DFT results

At the r2SCAN+U level, MnBaO₃ (No. 185) shows an average on-site force constant of Ba of 82 N/m, an average on-site force constant of Mn of 478 N/m and an average on-site force constant of O of 193 N/m.

At the HSE06 hybrid DFT level, Pb replacing Si in Si₄₀N₄₀O₂₀ glass (remark: this method missed its lab check in oxides; a learned potential made the glass; only 3 of 6 sites gave a value) shows a std. dev. over sites, vertical level vs. VBM, -2 → -1 of 0.70 eV.

At the r2SCAN meta-GGA level, PbSrK₂F₈ (No. 10) shows a magnitude of e²qQ/h at the Sr site of 64.6 MHz, a frequency of the uppermost Sr NQR line of 10.5 MHz, an EFG Vzz (Pb) of 28.7 ×10²¹ V/m² and a Pb quadrupolar asymmetry parameter ηQ of 0.19.

At the HSE06 hybrid DFT level, Sr₄Sb₂O (No. 139) shows a calculated lowest direct bandgap of 1.87 eV.

According to r2SCAN meta-GGA, Ba3LaAl8 (R3m) has a spectral width of the hyperbolic regime of 0.00 eV and an average interband dielectric loss factor ε″ over the 800–2500 nm band of 44.

According to Stillinger-Weber (force field), Cd₄SeSTe₂ (No. 6) has a bulk modulus B0 of 48 GPa.

According to HSE06 + SOC, tetragonal BiLaOS₂ has a relaxation-time-normalized electrical conductivity of the undoped crystal at 600 K of 0.027 ×10¹⁸ per Ω m s and a relaxation-time-normalized electrical conductivity of the undoped crystal at 900 K of 0.36 ×10¹⁸ per Ω m s.

According to DFT (PBEsol), RuNi3Cu2 (P3m1) has a net spin moment of 0.22 μB per atom.

At the r2SCAN+rVV10 with HSE06 band edges level, I-43d Bi4Ge3O12(100) on Fm-3m Rb2O(100) shows a valence band discontinuity ΔEv (positive if higher in the film) of -2.15 eV and a conduction band discontinuity ΔEc (positive if higher in the film) of -0.317 eV.

At the r2SCAN meta-GGA level, the ZnCuPt₂ (112̄0) surface (No. 166) (8.3-Å-thick slab) shows a surface energy of 1.79 J/m².

According to r2SCAN+rVV10+SOC, Sn₅Cu₆Au (No. 6) has a mean density of states in a window of roughly ±0.4 eV centred on EF of 0.350 states/eV per atom.

According to r2SCAN meta-GGA, Os₁₀Ta₃Hf₂Sc₅ (No. 139) has an E_form of -0.63 eV atom⁻¹.